Calculated properties

Q: What does r2SCAN give for GaZn (P4/mmm)?
A: The Vzz(Zn) is -0.20 ×10²¹ V/m², the zinc electric field gradient (EFG) asymmetry parameter is 0.00, the magnitude of the Zn quadrupole coupling constant is 0.585 MHz, the maximum zinc nuclear quadrupole resonance (NQR) frequency is 0.175 MHz, the Vzz(Ga) is -0.47 ×10²¹ V/m² and the gallium electric field gradient (EFG) asymmetry parameter is 0.00.

Q: What does PET-OMat-S (machine-learned potential) give for ordered Nb0.8Ta0.2W (P4/mmm)?
A: The elastic modulus C44 is 46.49 GPa, the Poisson's ratio νH in the Hill approximation is 0.383, the isotropic aggregate VP is 4.626 km s⁻¹, the speed of sound (shear waves, polycrystal) is 2.013 km s⁻¹ and the Debye temperature ΘD from the average sound velocity is 262.6 K.

Task: estimate the r2SCAN result for Ag6Ge2O7 (P2_1).
Answer: mh* (∥ b) 5.4 m_e, hole effective mass at 2° from the normal to the bc plane 6.1 m_e and mh at 2° to [001] 30 m_e

Task: estimate the r2SCAN+rVV10 result for BiInTa8 (I4mm).
Answer: rigidity modulus 41 GPa and Young modulus 112 GPa

Measurements on CoAsS (Pca21) find a = 5.578 Å (cobaltite, 298 K, pseudocubic cell, on the paper's own axes) and a density of 6.3 g/cm³ (cobaltite, specific gravity).
Task: estimate the r2SCAN result for CoAsS (Pca2_1).
Answer: lattice constant a 5.558 angstrom, lattice parameter b 5.563 angstrom, lattice parameter c 5.552 angstrom, ρ 6.420 g/cm³, average nearest-neighbor distance 2.279 angstrom and closest interatomic contact involving cobalt 2.274 angstrom

Q: What does r2SCAN give for a (110) slab of SnNi6Y12 (Im-3) (Sn-terminated, with YNi beneath and, on the other side, YNi-terminated, with 2 Y beneath)?
A: The avg. surface energy γs is 1.16 J/m^2 and the mean direction-averaged surface stress (tensile positive) is 0.4 N/m.

Q: What does r2SCAN give for IrRhMo2 (Pmm2)?
A: The imaginary dielectric function ε2 (interband only) at 3 eV is 34 and the imaginary dielectric function ε2 (interband only) at 5 eV is 12.

Task: estimate the r2SCAN with HSE06 band edges result for crystalline HfTa on top of HfO2, with 7 interfacial O atoms per nm² (remark: a learned potential made the glass; doubtful).
Answer: hole barrier height 4.223 eV